{"compound": "LaCeOs2P2O2", "space_group": "P4mm", "system": "189Os Mössbauer spectroscopy", "method": "r²SCAN", "isomer shift against a source of ¹⁸⁹Ir (Os) [mm/s]": 0.54}
{"compound": "CaS2O6", "space_group": "R3", "method": "HSE06+D3(BJ)", "mean electron mass [m_e]": 0.93}